Calculated properties

Formula & Space group & Functional & Result \\
\hline
Pd3AuB & No. 12 & r2SCAN & theoretical Eg (with SOC) 0.00 eV \\
SrZnCmRuO6 & No. 7 & r2SCAN shifted to the HSE06 gap & theoretical optical absorption onset relative to Eg 0.09 eV; threshold energy for direct absorption of 10 per micrometer 2.89 eV; linear absorption coefficient (direct transitions, 589 nm) 0.00 per μm; ideal solar cell efficiency for a 0.5 μm thick absorber with direct absorption only 9.1 % \\
Pd2PtSb & P4/mmm & r2SCAN & rigidity modulus 34.3 GPa; Young's modulus 96.7 GPa; Poisson's ratio 0.41; mass per unit volume 13.4 g cm⁻³; inverse volume compressibility 176 GPa; Ranganathan–Ostoja-Starzewski anisotropy index 0.13 \\
Re2CoZn & No. 99 & PBEsol & elastic tensor component C12 207.9 GPa; elastic tensor component C13 225.3 GPa; elastic tensor component C33 291.0 GPa; elastic tensor component C44 129.1 GPa; largest on-site spin moment 0.665 Bohr magnetons; Hill-averaged Poisson ratio 0.341 \\